Calculations on Ni2NaAtO6 (R3, rhombohedral) with r2SCAN+U yield a convex hull distance ΔE_hull of 77 meV per atom, a density ρ of 6.36 g/cc and an E_form (SOC) of -0.857 eV per atom. Calculations on InCoRbF6 (C2/c, monoclinic) with r2SCAN+U yield a convex hull distance ΔE_hull of 33 meV per atom and a density ρ of 3.98 g/cc. Calculations on K4Os2O9 (C2) with DFT-r2SCAN yield a convex hull distance ΔE_hull of 6 meV per atom, a cohesive energy per atom of 4.54 eV per atom, a density ρ of 4.44 g/cc and an E_form (SOC) of -1.530 eV per atom. Calculations on Tc2O2F3 (C2/c, monoclinic) with DFT-r2SCAN yield a convex hull distance ΔE_hull of 0.0 meV per atom, a cohesive energy per atom of 5.02 eV per atom and a density ρ of 5.84 g/cc. With r2SCAN+rVV10, we obtain for C9H9BrO (P21/c) a convex hull distance ΔE_hull of 163 meV per atom, a cohesive energy per atom of 4.88 eV per atom and a density ρ of 1.79 g/cc. With r2SCAN+rVV10, we obtain for PdRaCl6 (R-3m, rhombohedral) a convex hull distance ΔE_hull of 0.0 meV per atom, a cohesive energy per atom of 3.25 eV per atom, a density ρ of 4.41 g/cc and an E_form (SOC) of -1.498 eV per atom. Calculations on MnInPuCl6 (P-31c) with r2SCAN+U yield a convex hull distance ΔE_hull of 34 meV per atom and a density ρ of 3.70 g/cc. Calculations on Al2Cs2Si3O10 (Fdd2, orthorhombic) with DFT-r2SCAN yield a convex hull distance ΔE_hull of 13 meV per atom, a cohesive energy per atom of 6.04 eV per atom and a density ρ of 3.35 g/cc.